DFT results

## CdCuPb₂O₄ in P4/mmm
r²SCAN results
volume of the conventional unit cell: 131.6 Å³
number of formula units Z: 1

## NaBiF6 in R-3
GGA-PBE results
volume of the conventional unit cell (hexagonal axes, 24 atoms): 454.1 Å³
volume per atom: 18.92 Å³

## InPb₂Te₂Br in P2₁/m
r²SCAN+rVV10 results
volume of the conventional unit cell: 398.3 Å³
number of formula units Z: 2

## Ga₃Te₄ in Fd-3m
GGA-PBE results
volume of the conventional unit cell: 1659 Å³
number of atoms in the cell: 56

## GaHg₂CuS₄ in I-42m
BLYP results
volume of the conventional unit cell: 394.3 Å³
number of atoms in the cell: 16

## SnNi₈Fe₂ in C2/m
r²SCAN results
volume of the conventional unit cell: 254.5 Å³
number of formula units Z: 2

## Ir₅MnY₂B₂ in P4/mbm
r²SCAN results
volume of the conventional unit cell (20 atoms): 288.8 Å³
volume per atom: 14.44 Å³

## stannite CdCu₂GeS₄
PET-MAD-S 1.6 (machine-learned potential) results
volume of the conventional unit cell: 316.4 Å³
number of atoms in the cell: 16

## Bi₂AuGa in R3m
r²SCAN-L results
volume of the conventional unit cell (hexagonal axes): 393.3 Å³
number of formula units Z: 3

## Ni₃PtSi₄ in Pm
GGA-PBE results
volume of the conventional unit cell (8 atoms): 104.3 Å³

## NiAl2S4 in C2/m
GGA-PBEsol results
volume of the conventional unit cell (14 atoms): 223.0 Å³

## ScReC2 in R3m
r²SCAN results
volume of the conventional unit cell (hexagonal axes): 130.4 Å³
number of atoms in the cell: 12

## RuCo in R-3m
r²SCAN results
volume of the conventional unit cell (hexagonal axes, Z = 3): 74.74 Å³

## Hg2CdZnS4 in P-42m
r²SCAN+rVV10 results
volume of the conventional unit cell: 189.8 Å³
number of atoms in the cell: 8

## RbPd2Tl in R-3m
r²SCAN results
volume of the conventional unit cell (hexagonal axes): 351.5 Å³
number of formula units Z: 3
volume per atom: 29.29 Å³

## Al₂Ga₂InP₅ in Imm2
PET-OMat-S (machine-learned potential) results
volume of the conventional unit cell: 437.9 Å³
number of formula units Z: 2
volume per atom: 21.89 Å³